First-principles data

intermetallic YbPdAl (Pnma) was studied in r2SCAN, where its C11 equals 122 GPa, its C12 equals 73.1 GPa, its C13 equals 59.0 GPa, its C22 equals 123 GPa, its C23 equals 80.6 GPa and its C33 equals 125 GPa.
Within r2SCAN+rVV10, La6P3Se2S (C2/m) is found to have a C46 of -11.0 GPa.
Within r2SCAN, Ta3WMo8 (Immm) is found to have a C11 of 414 GPa, a C12 of 214 GPa, a C13 of 163 GPa, a C22 of 413 GPa, a C23 of 161 GPa and a C33 of 455 GPa.
the calcium nickel arsenide CaNi4As3 (P4/mmm) was studied in r2SCAN, where its C11 equals 199 GPa, its C12 equals 67.4 GPa, its C13 equals 80.6 GPa, its C33 equals 153 GPa, its C44 equals 49.4 GPa and its C66 equals 22.4 GPa.